DFT results

Q: What does r2SCAN give for InGaB2As4 in Cm (at 2.5 GPa)?
A: The median energy of the optical transitions is 4.367 eV.

Q: What does r2SCAN+D3(BJ) give for a (10-11)-oriented surface of ScInO in R-3m (11.8 Å film) (remark: doubtful)?
A: The density of states within about 0.2 eV of the Fermi level is 0.250 states/eV per atom.

Task: estimate the r2SCAN result for Li10B14O25Cl2 in F23.
Answer: energy above hull 0.0 meV/atom, cohesive energy 6.01 eV/atom and density 2.60 g/cm³

Task: estimate the PBEsol+D3(BJ) result for In2Ga2TeSeS2 in Cm.
Answer: volume 25.6 Å³/atom

Task: estimate the r2SCAN+rVV10 result for Sr3MgZnAs2Se2 in R3m.
Answer: formation energy -1.60 eV/atom

Task: estimate the r2SCAN result for MgRh2IrO6 in R3 (at 600 K).
Answer: lattice thermal conductivity 9.2 W/(m K), isotopically pure lattice thermal conductivity 9.3 W/(m K), lattice thermal conductivity in 100 nm grains 6.1 W/(m K), lattice thermal diffusivity 2.6 mm²/s, isochoric heat capacity 3.60 MJ/(m³ K) and heat capacity weighted anharmonic linewidth percent of frequency 1.6

Q: What does r2SCAN+rVV10 give for amorphous Ta51Al31Zr18 oxide (remark: a learned potential made the glass)?
A: The density is 6.26 g/cm³.

Q: What does r2SCAN give for InAl3(BO3)4 in R32?
A: The theoretical band gap is 3.69 eV.

Task: estimate the r2SCANh result for AcSbSe3 in P21/c.
Answer: volume 30.2 Å³/atom

Q: What does r2SCAN+rVV10 give for La8GeAs3Te4 in R-3m?
A: The volume is 31.7 Å³/atom.

Task: estimate the r2SCAN + SOC result for Ca3Ce2ThAs6 in C2/m.
Answer: valence split off energy 0.089 eV, valence spin splitting 0.00 meV, valence spin splitting coefficient α 0.00 eV Å, conduction spin splitting 0.00 meV and conduction spin splitting coefficient α 0.00 eV Å

Q: What does HSE06 give for Cd4S3Se in Pm?
A: The density is 4.914 g/cm³ and the mean distance to the nearest neighbour is 2.562 Å.

Q: What does r2SCAN give for BeAl2SiN4 in I-42m?
A: The shear modulus is 149 GPa, the Young's modulus is 365 GPa, the Poisson ratio is 0.22, the density is 3.25 g/cm³, the hydrostatic bulk modulus is 219 GPa and the universal anisotropy index is 0.86.

Task: estimate the HSE06 result for Cu2CdGeTeS3 in Cm.
Answer: theoretical band gap 1.21 eV

Task: estimate the r2SCAN+rVV10 result for TbDyNBrCl2 in C2/m.
Answer: nearest neighbours (Dy–N) 2.22 Å, nearest neighbours (Tb–N) 2.30 Å, nearest neighbours (Dy–Cl) 2.74 Å, nearest neighbours (Tb–Cl) 2.76 Å and nearest neighbours (Dy–Br) 2.88 Å

Task: estimate the r2SCAN result for Ti12ZnSn3 in Pmmm.
Answer: states at Fermi level with spin-orbit coupling 0.81 per eV per atom